At the r2SCAN with spin–orbit coupling level, holes in the valence band of Hg$_{2}$S$_{3}$Zn (Cmc2$_{1}$) (remark: The undoped crystal's own electrons and holes change the coefficient by 10 μV/K or more up to 10¹⁸ per cm³ at 600 K and up to 10¹⁹ at 900 K, and the second set's often at heavier doping and lower temperature too. Those values, of which some even have their sign reversed, hang on the gap, and on giving electrons and holes the same relaxation time. r2SCAN usually makes a gap too narrow. HSE06 gives these bands a gap of 1.25 eV) shows a Seebeck coefficient S at room temperature and doping concentration 1e+18 cm⁻³ of 521 μV/K, a Seebeck coefficient S at room temperature and doping concentration 1e+19 cm⁻³ of 328 μV/K, a Seebeck coefficient S at room temperature and doping concentration 1e+20 cm⁻³ of 161 μV/K and a Seebeck coefficient S at room temperature and doping concentration 1e+21 cm⁻³ of 57 μV/K. At the LDA level, ordered Mg$_{0.25}$Zn$_{0.75}$S$_{0.25}$Te$_{0.75}$ (R3m) shows a calculated minimum direct energy gap of 0.976 eV. At the r2SCAN level, HfNi$_{5}$ (Cmmm) shows a magnon bandwidth W of 374 meV. At the PBEsol level, Sr3Hf2TiPt6 (Cmmm) shows a ΔE$_{f}$ of -0.84 eV per atom. At the r2SCAN level, calcite-type GaBO3 (R-3c) shows a high-frequency dielectric constant ε$_{∞}$ (r2SCAN) of 3.46. According to HSE06, HNdO (P4/nmm) has a high-frequency dielectric constant of 4.32, an index of refraction (n) of 2.08, a birefringence magnitude of 0.031, a sub-gap reflectivity R of 0.123 and an electronic polarizability α$_{e}$ of 5.45 Å³ per formula unit. According to r2SCAN, NO$_{2}$Ti$_{6}$ (P$\bar{3}$1m) has a ΔE$_{f}$ of -1.79 eV per atom. According to HSE06, VMoWSi3C6 (P3m1) (1 + 1 superlattice) has a calculated E$_{gap}$ of 0.00 eV. At the r2SCAN+rVV10 level, GaSe$_{2}$ (P1) (absolute temperature 300 K) shows a lattice thermal conductivity along the a axis within a single 100 nm grain of 4.5 W/mK, a phonon thermal conductivity in the b direction inside one 100 nm grain of 1.5 W/mK and a grain-interior phonon thermal conductivity parallel to c at 100 nm grain size of 1.9 W/mK. According to r2SCAN, Co$_{3}$S$_{5}$Se (P2$_{1}$) has a magnetic moment per atom of 0.33 μB per atom. At the r2SCAN+U shifted to the HSE06 gap level, tavorite FLiO$_{4}$PV shows a lowest photon energy with direct absorption coefficient α$_{dir}$ ≥ 1 μm⁻¹ of 3.40 eV, a calculated absorption onset energy minus bandgap of 0.04 eV, a lowest photon energy with direct absorption coefficient α$_{dir}$ ≥ 10 μm⁻¹ of 5.25 eV, an α$_{dir}$(589 nm) of 0.00 per μm and an ideal solar conversion efficiency of a 0.5 micron thick PV cell without phonon-assisted absorption of 1.0 %. At the r2SCAN level, AlB$_{2}$N$_{3}$ (P3m1) ((11$\bar{2}$0)-plane biaxial strain: -1%) shows a wavenumber of the lowest-lying optical phonon at the Brillouin zone centre (negative if imaginary) of 246.0 cm-1, a κ$_{l}$,avg (300 K) of 116.1 W/mK, a κ$_{ph}$(300 K) perpendicular to the c axis of 129.5 W/mK, a lattice thermal conductivity in the c direction at room temperature of 89.22 W/mK and a mean phonon thermal conductivity κ$_{ph}$ at room temperature, excluding phonon-isotope scattering of 124.3 W/mK. At the HSE06 level, AuF$_{6}$Fe (R$\bar{3}$) shows a calculated E$_{gap}$ of 2.57 eV. At the r2SCAN+rVV10 level, CsEuAsS₃ (No. 14) (T/K = 300) shows a lattice thermal conductivity along the a axis within a single 100 nm grain of 0.34 W/mK, a phonon thermal conductivity in the b direction inside one 100 nm grain of 0.39 W/mK and a grain-interior phonon thermal conductivity parallel to c at 100 nm grain size of 0.36 W/mK. According to r2SCAN, Cm(OH)2F (P21/m) has an energy above hull (E$_{hull}$) of 0.0 meV atom⁻¹, a crystal binding energy relative to isolated atoms of 5.02 eV per atom, a density of 7.84 g/cm³, a M$_{tot}$ of 0.00 μB per formula unit and a DFT+SOC formation energy of -2.498 eV per atom. According to HISS, In$_{5}$PRu$_{6}$ (Immm) has a density of states N(E) averaged over approximately E$_{F}$ ± 0.4 eV of 0.346 states/eV per atom.